{"compound": "Al4PAs3", "space_group": "R3m", "method": "AM05", "unit-cell volume (hexagonal axes, 24 atoms) [Å³]": 536.8}
{"compound": "SnGeBi4Te8", "space_group": "Cm", "method": "PET-OMAD-S+D3(BJ) (machine-learned potential)", "unit cell volume [Å³]": 844.5, "number of atoms in the cell": 28, "volume per atom [Å³]": 30.16}
{"compound": "CrPt4PdP", "space_group": "P4/mmm", "method": "PET-OMat-S (machine-learned potential)", "unit-cell volume (Z = 1) [Å³]": 106.9}
{"compound": "B4AsP3", "space_group": "P-43m", "method": "DFT (r2SCAN)", "cell volume V [Å³]": 97.20, "number of atoms in the cell": 8}
{"compound": "In3Sc2Au2Zn", "space_group": "P-4m2", "method": "DFT (r2SCAN)", "volume of the conventional unit cell [Å³]": 158.6, "number of formula units Z": 1}
{"compound": "LaNi6Si4", "space_group": "P-6m2", "method": "DFT (r2SCAN)", "cell volume V [Å³]": 142.9, "number of formula units Z": 1, "volume per atom [Å³]": 12.99}
{"compound": "B2 CdAg", "method": "r2SCAN+rVV10", "unit cell volume [Å³]": 36.63, "number of atoms in the cell": 2}
{"compound": "Ba3MoN4", "space_group": "Pbca", "method": "hybrid DFT (HSE06)", "unit cell volume [Å³]": 1377, "number of formula units Z": 8, "volume per atom [Å³]": 21.51}
{"compound": "Re3MoO12", "space_group": "P4/mmm", "method": "DFT (r2SCAN)", "conventional cell volume [Å³]": 212.0, "number of atoms in the cell": 16}
{"compound": "NaScTi2O6", "space_group": "R3", "method": "SevenNet-l3i5+D3(BJ) (machine-learned potential)", "conventional cell volume (hexagonal axes) [Å³]": 330.5, "number of formula units Z": 3}
{"compound": "Ge2AsP3", "space_group": "Pnma", "method": "DFT (r2SCAN)", "unit cell volume [Å³]": 573.1, "number of atoms in the cell": 24}
{"compound": "Ba3Ag4Sn2", "space_group": "C2/m", "method": "PET-OMat-S (machine-learned potential)", "unit cell volume (Z = 2) [Å³]": 585.2}
{"compound": "Cd2Be5Te7", "space_group": "I-4m2", "method": "r2SCAN+rVV10", "volume of the unit cell (28 atoms) [Å³]": 716.0}
{"compound": "Na3AgAu2F6", "space_group": "C2/m", "method": "PET-MAD-S 1.6 (machine-learned potential)", "volume of the unit cell (24 atoms) [Å³]": 361.2}
{"compound": "Fe7CoNi6", "space_group": "P4/mmm", "method": "MACE-MPA-0 (machine-learned potential)", "unit cell volume [Å³]": 159.9, "number of formula units Z": 1}
{"compound": "TaFeSi", "space_group": "Pnma", "method": "DFT-PBE", "unit-cell volume (Z = 4) [Å³]": 161.0, "volume per atom [Å³]": 13.42}
{"compound": "ZnSc2GeO6", "space_group": "P-6m2", "method": "MACE-MPA-0 (machine-learned potential)", "volume of the conventional unit cell (Z = 1) [Å³]": 117.1, "volume per atom [Å³]": 11.71}
{"compound": "stannite Ag2ZnGeSe4", "method": "r2SCAN+rVV10", "conventional cell volume (16 atoms) [Å³]": 390.7}
{"compound": "FePd2Al3", "space_group": "P4/mmm", "method": "DFT (r2SCAN)", "volume of the conventional unit cell (6 atoms) [Å³]": 80.88}
{"compound": "Ni3Si2", "space_group": "Cmcm", "method": "DFT (r2SCAN)", "unit cell volume (Z = 16) [Å³]": 889.6}
{"compound": "Ta11Mo", "space_group": "Cmmm", "method": "MACE-MPA-0 (machine-learned potential)", "unit-cell volume (24 atoms) [Å³]": 432.3}
{"compound": "RbAuBr4", "space_group": "P21/c", "method": "r2SCAN+rVV10", "unit cell volume (12 atoms) [Å³]": 391.1}
{"compound": "LaSiO", "space_group": "R-3m", "method": "DFT (r2SCAN)", "unit cell volume (hexagonal axes) [Å³]": 364.1, "number of atoms in the cell": 18}
{"compound": "AgCd2BS4", "space_group": "I-42m", "method": "DFT (r2SCAN)", "unit cell volume (16 atoms) [Å³]": 330.1, "volume per atom [Å³]": 20.63}